First-principles data

| Compound | Theory | Remark | Vibrational entropy at 300 K [k_B per atom] | Zero-point energy [meV/atom] |
|---|---|---|---|---|
| amorphous Si66Ca34 oxide | r2SCAN+rVV10 | a learned potential made the glass | 1.96 | 91.8 |
| non-crystalline HfO2–BaO–SiO2–Al2O3 (46.1 mol% HfO2, 28.3 mol% BaO, 20.9 mol% SiO2, 4.7 mol% Al2O3) | r2SCAN+rVV10 | a learned potential made the glass | 2.57 | 71.5 |
| amorphous Si36Ge14S50 | r2SCAN+rVV10 | a learned potential made the glass | 3.18 | 51.3 |
| Hf$_{21.6}$Ti$_{6.9}$La$_{5.8}$O$_{65.7}$ glass | r2SCAN+rVV10 | a learned potential made the glass | 2.49 | 66.4 |
| amorphous Zr56P25Ir14Si5 | r2SCAN | a learned potential made the glass | 3.90 | 34.8 |
| SiN:H glass (40 at.% Si, 55 at.% N and 5 at.% H, 2.577 g/cm3) | r2SCAN+rVV10 | a learned potential made the glass; the glass is under strong stress | 1.24 | 115 |
| GeSbS glass (atomic ratio Ge:Sb:S = 32:33:35) | r2SCAN+rVV10 | a learned potential made the glass | 4.51 | 30.8 |
| amorphous As31Ge16Se53 | r2SCAN+rVV10 | a learned potential made the glass | 4.82 | 27.8 |
| Si:H glass (51 at.% Si and 49 at.% H, 1.983 g/cm3) | r2SCAN+rVV10 | a learned potential made the glass | 1.62 | 136 |
| non-crystalline CoBC (atomic ratio Co:B:C = 62:29:9) | r2SCAN | a learned potential made the glass | 2.54 | 61.1 |
| non-crystalline FeCoP (atomic ratio Fe:Co:P = 54:23:23) | r2SCAN | a learned potential made the glass | 3.37 | 40.7 |
| SbPSe glass (atomic ratio Sb:P:Se = 40:9:51) | r2SCAN+rVV10 | a learned potential made the glass | 5.26 | 24.0 |
| amorphous Sn71Ga16Mg13 oxide | r2SCAN+rVV10 | a learned potential made the glass | 2.31 | 69.6 |
| carbon glass (2.484 g/cm3) | r2SCAN+rVV10 | a learned potential made the glass | 0.624 | 166 |
| Si$_{33.8}$Al$_{6.4}$O$_{24.5}$N$_{35.2}$ glass | r2SCAN+rVV10 | a learned potential made the glass | 1.34 | 107 |
| non-crystalline WNiNbMo (atomic ratio W:Ni:Nb:Mo = 62:14:13:11) | r2SCAN | a learned potential made the glass; some cells are partly ordered | 4.35 | 28.0 |
| amorphous Al74Sr15Zr11 oxide | r2SCAN+rVV10 | a learned potential made the glass | 1.92 | 83.0 |
| SiN:H glass (57 at.% Si, 17 at.% N and 26 at.% H, 2.455 g/cm3) | r2SCAN+rVV10 | a learned potential made the glass | 1.61 | 117 |
| GeSiSe glass (atomic ratio Ge:Si:Se = 44:22:34) | r2SCAN+rVV10 | a learned potential made the glass | 4.08 | 35.6 |
| amorphous Sn50Si30W20 oxide | r2SCAN+rVV10 | a learned potential made the glass | 2.27 | 80.4 |
| GeTe$_{6}$ glass | r2SCAN+rVV10 | a learned potential made the glass | 6.01 | 18.0 |
| amorphous Sc50Ta50 oxide | r2SCAN+rVV10 | a learned potential made the glass | 2.26 | 71.2 |
| Al$_{22.6}$Si$_{9.3}$Ti$_{5.2}$O$_{62.9}$ glass | r2SCAN+rVV10 | a learned potential made the glass | 1.65 | 92.7 |
| AsSbSe glass (atomic ratio As:Sb:Se = 43:18:39) | r2SCAN+rVV10 | a learned potential made the glass | 5.05 | 24.9 |